Simulation summary

We ran r2SCAN+rVV10 on Ta2C(10-10) on top of RuSi(100) (remark: this method failed a lab check: work of separation) and found that its work of separation is 4.77 J/m².

We ran r2SCAN+rVV10 on TlPb3Se3I in No. 221 and found that its density is 7.94 g/cm³, its cohesive energy is 3.09 eV/atom and its states at Fermi level is 0.152 per eV per atom.

When Ba2CdNbO6 in No. 225 is calculated with DFT-r2SCAN, the root-mean-square Fermi velocity is 3.13 10⁵ m/s, the plasma frequency along a is 2.49 eV, the plasma frequency along b is 2.49 eV and the plasma frequency along c is 2.49 eV.

When MnZnGa4O8 in No. 216 (biaxially strained by -2% in the (111) plane) is calculated with DFT-r2SCAN, the mean electron mass is 0.26 electron masses.

We ran DFT-r2SCAN on HfNb3Co8 in P3m1 and found that its magnetisation is 0.89 T and its spin polarisation at Fermi level is -17 %.

When P on Al's site in GaAlP2 in P-4m2 is calculated with r2SCAN with HSE06 band edges, the unpaired electrons (charge +2) is 0.00, the unpaired electrons (charge +1) is 1, the unpaired electrons (charge 0) is 0.00 and the unpaired electrons (charge -1) is 1.

When Rh2InGa in No. 123 is calculated with DFT-r2SCAN, the states at the Fermi level per eV per atom of its element (Rh 4d) is 0.40, the states at the Fermi level per eV per atom of its element (In 5s) is 0.019, the states at the Fermi level per eV per atom of its element (In 5p) is 0.17, the states at the Fermi level per eV per atom of its element (Ga 4s) is 0.026 and the states at the Fermi level per eV per atom of its element (Ga 4p) is 0.12.

When Nb6InSn in No. 200 is calculated with DFT-r2SCAN, the shear modulus is 16.8 GPa, the Young's modulus is 48.9 GPa, the Poisson ratio is 0.45, the density is 8.79 g/cm³, the hydrostatic bulk modulus is 166 GPa and the universal anisotropy index is 4.3.